Calculated properties

## AgCuZnSiTe4 (I-4, tetragonal)
r2SCAN+rVV10 results
formation energy: -0.18 eV per atom

## α-quartz SiO2 (P3_221, trigonal), C-C pair (CO–CO)
r²SCAN results
remark: the host may rearrange around C_O–C_O(+2)
binding energy (positive if they attract) (C_O(0) + C_O(+2) → C_O–C_O(+2)): 4.95 eV

## Cs2Pd2ThTe4 (C2/m, monoclinic)
HSE results
calculated band gap with spin-orbit coupling: 0.00 eV

## CrCo2Pd9 (P4/mmm, tetragonal)
r2SCAN with spin–orbit coupling results
orbital moments (spins along c, Co): 0.088 μB